Computed values

According to r²SCAN, Al₃CuPt [P3m1, No. 156] has a conventional cell volume (5 atoms) of 77.01 Å³ and a volume per atom of 15.40 Å³.

At the SevenNet-0 (machine-learned potential) level, GeO₆Te₂ [P2₁/c, No. 14] shows a unit-cell volume (Z = 2) of 281.6 Å³.

At the r²SCAN level, As₃RbZn₄ [P4/mmm, No. 123] shows a volume of the conventional unit cell of 179.3 Å³ and a number of atoms in the cell of 8.

According to PBE+D3(BJ), ordered In₀.₂₅Al₀.₇₅P₀.₅As₀.₅ [P4̄m2, No. 115] has a unit cell volume (8 atoms) of 181.7 Å³.

At the PBEsol level, NaBa3N [P63/mmc] shows a volume of the unit cell of 409.3 Å³, a number of formula units Z of 2 and a volume per atom of 40.93 Å³.

At the revPBE level, BaO₁₂Sm₂Ti₄ [Pm, No. 6] shows a cell volume V of 2214 Å³ and a number of atoms in the cell of 171.

At the r²SCAN level, B₄Be₂Hf₃ [C2/m, No. 12] shows a cell volume of 193.0 Å³ and a number of formula units Z of 2.

At the PBEsol level, TaVAl6 [P4/mmm] shows a cell volume V (Z = 1) of 120.3 Å³.

At the r2SCAN+D3 level, α-Ti [P6₃/mmc, No. 194] shows a volume of the conventional unit cell (2 atoms) of 33.82 Å³ and a volume per atom of 16.91 Å³.

According to r2SCAN+U, paraelectric hexagonal YMnO3 [P63/mmc] has a volume of the conventional unit cell (Z = 2) of 125.0 Å³.

According to r2SCAN+D3(BJ), Pd4Se3S5 [P3m1] has a unit cell volume (12 atoms) of 218.5 Å³ and a volume per atom of 18.21 Å³.

According to r²SCAN, Lu₂Se₃ [P1̄, No. 2] has a unit-cell volume (20 atoms) of 541.2 Å³ and a volume per atom of 27.06 Å³.

At the PET-OMat-S (machine-learned potential) level, Bi₂HgSn₂ [I4/mmm, No. 139] shows a unit cell volume (10 atoms) of 363.8 Å³.

At the r²SCAN level, BeCu₂Pt₂Si [P4/mmm, No. 123] shows a unit cell volume (6 atoms) of 74.76 Å³.

At the PBEsol level, CoN [F-43m] shows a cell volume (8 atoms) of 73.95 Å³.

At the PET-OMat-S (machine-learned potential) level, NRuW [P4/nmm, No. 129] shows a cell volume of 69.88 Å³, a number of atoms in the cell of 6 and a volume per atom of 11.65 Å³.

At the vdW-DF3-opt1 level, KNaO₂Zn [C2/c, No. 15] shows a unit cell volume of 297.4 Å³ and a number of formula units Z of 4.

At the r²SCAN level, P₂Pd₃Ra [C2/m, No. 12] shows a volume of the conventional unit cell (24 atoms) of 459.8 Å³.

At the HSE06 level, Cl₆Cs₂SnZn [Fm3̄m, No. 225] shows a cell volume of 1194 Å³, a number of atoms in the cell of 40 and a volume per atom of 29.84 Å³.

According to r²SCAN, TiVMoGa [F-43m] has a unit cell volume of 237.8 Å³, a number of atoms in the cell of 16 and a volume per atom of 14.86 Å³.

At the r²SCAN level, CoFePt [Imm2, No. 44] shows a unit cell volume of 77.88 Å³ and a number of atoms in the cell of 6.

According to mBEEF, Al₂S₂Se [I4₁md, No. 109] has a cell volume of 496.8 Å³ and a number of atoms in the cell of 20.

According to SevenNet-0 (machine-learned potential), HfZrMoGa [P4mm] has a unit cell volume (Z = 1) of 76.46 Å³.

At the PET-OMat-S+D3(BJ) (machine-learned potential) level, AsBrTe [P2₁/m, No. 11] shows a unit-cell volume (6 atoms) of 173.9 Å³.